First-principles data

Compound, Space group, Theory, Remark, Result
MnO₃Sr, I4/mcm, DFT-PBEsol, -, cell volume V (Z = 4) 214.9 Å³
MoNi4, I4/m, SevenNet-l3i5 (machine-learned potential), -, cell volume V (10 atoms) 116.8 Å³; volume per atom 11.68 Å³
Ba₂PbSe₄Sr, P2/m, PET-MAD-S 1.6 (machine-learned potential), -, cell volume V 265.2 Å³; number of atoms in the cell 8
NiO₄Ta, P2, DFT-r2SCAN, -, cell volume V (12 atoms) 123.5 Å³
HgIn₂Te₂, P2₁/m, DFT-r2SCAN, doubtful: this method may have relaxed the cell to another structure than the given one, cell volume V (10 atoms) 311.0 Å³; volume per atom 31.10 Å³
AsAu₂Cs₃KP, Pm, DFT-PBEsol, -, cell volume V 263.5 Å³; number of atoms in the cell 8; volume per atom 32.93 Å³
N₄Sn₃, P31c, DFT-PBEsol, -, cell volume V (28 atoms) 473.1 Å³
As₄Ga₂SiZn, I4̄2m, r²SCAN+rVV10, -, cell volume V (16 atoms) 349.9 Å³
AgAuBa₂O₄, C2/m, DFT-r2SCAN, -, cell volume V (Z = 2) 287.4 Å³
Cs2SeI6, Fm-3m, r²SCAN+rVV10, -, cell volume V 1502 Å³; number of formula units Z 4
InMg₄Zn₃, P4/mmm, r²SCAN+D3(BJ), -, cell volume V (8 atoms) 146.1 Å³
Bi₂K₃NdSe₆, C2/m, r²SCAN+rVV10, -, cell volume V (Z = 2) 723.6 Å³; volume per atom 30.15 Å³
CdSnS2, P-4m2, DFT-PBEsol, -, cell volume V 114.2 Å³; number of formula units Z 1; volume per atom 28.55 Å³
BaRh₂Zn₃, P6/mmm, DFT-r2SCAN, -, cell volume V 113.2 Å³; number of atoms in the cell 6; volume per atom 18.86 Å³
As₄MoTaW₂, Amm2, optB88-vdW, -, cell volume V 271.8 Å³; number of formula units Z 2
Zn2NbVO7, Ima2, PBE+U, -, cell volume V 565.8 Å³; number of formula units Z 4
FeMn₂Ni₉, P3̄m1, r²SCAN+rVV10, -, cell volume V 131.3 Å³; number of formula units Z 1
AuLiS, Cmme, DFT-r2SCAN, -, cell volume V (Z = 4) 230.0 Å³
C₄H₈N₁₀O₈, P1̄, rVV10, -, cell volume V 289.6 Å³; number of formula units Z 1
Cl₉Cs₃Tl₂, R3̄c, r²SCAN+rVV10, -, cell volume V (hexagonal axes) 2549 Å³; number of formula units Z 6
Al₃Co₂Ir₄Ni₂Sc₅, Pm, DFT-PBEsol, -, cell volume V (16 atoms) 231.4 Å³; volume per atom 14.46 Å³
MgPdPt₄Sb, P4/mmm, MS-B86bl, -, cell volume V 116.8 Å³; number of formula units Z 1
Mg₂SSe₂Zn, Cmc2₁, r²SCAN+rVV10, -, cell volume V 566.9 Å³; number of atoms in the cell 24; volume per atom 23.62 Å³
BiNi₂O₆Ti, P2₁2₁2₁, r²SCAN+U+rVV10, -, cell volume V (80 atoms) 876.0 Å³; volume per atom 10.95 Å³
TaVW₂, P2/m, SG4, -, cell volume V (4 atoms) 62.12 Å³
As₇B₃Ga₄, R3, DFT-r2SCAN, -, cell volume V (hexagonal axes) 775.0 Å³; number of formula units Z 3
Mg₃O₄Zn, R3̄m, revPBE+U, -, cell volume V (hexagonal axes) 233.1 Å³; number of formula units Z 3
NbW, Cmmm, rMS-RPBEl, -, cell volume V (4 atoms) 66.48 Å³
HfO₄Pt, Cmmm, DFT-r2SCAN, -, cell volume V 141.0 Å³; number of atoms in the cell 12
SnGeO4, Cmmm, rigid-ion Morse (force field), -, cell volume V (12 atoms) 127.6 Å³
CSiTi₂, P4/mmm, SCAN, -, cell volume V 53.02 Å³; number of atoms in the cell 4
CGaTaZr, P3̄m1, OFR2, -, cell volume V 122.6 Å³; number of formula units Z 2; volume per atom 15.32 Å³